Crystal, Symmetry, Functional, Result
Si3C, P3m1, Tersoff (force field), conventional cell volume 182.0 Å³; number of atoms in the cell 12
RbNiRu2O8, C2/m, r2SCAN+U, conventional cell volume (24 atoms) 382.8 Å³
ZrAg, Pm-3m, MEAM (force field), conventional cell volume (Z = 1) 40.33 Å³; volume per atom 20.17 Å³
ScAsSe, P4/nmm, r2SCAN+rVV10, conventional cell volume 116.3 Å³; number of atoms in the cell 6; volume per atom 19.38 Å³
CdTe, P6_222, r2SCAN+rVV10, conventional cell volume 184.9 Å³; number of formula units Z 3
LaCoPoO6, P312, PBEsol, conventional cell volume 121.5 Å³; number of formula units Z 1
TaW5Cr, Fmm2, MACE-MPA-0 (machine-learned potential), conventional cell volume 442.8 Å³; number of formula units Z 4
IrNiCu2Al4, Pmmm, PBEsol, conventional cell volume (Z = 1) 102.1 Å³
TiNbO4, I-4m2, PBE, conventional cell volume (12 atoms) 150.9 Å³
KTi4GeO2Te2, P4mm, r2SCAN, conventional cell volume 202.3 Å³; number of atoms in the cell 10; volume per atom 20.23 Å³
SnGeSe4, P-3m1, r2SCAN+D3(BJ), conventional cell volume (6 atoms) 147.3 Å³
CaH4Se2Br2, C2/m, MACE-MPA-0+D3(BJ) (machine-learned potential), conventional cell volume (Z = 2) 396.1 Å³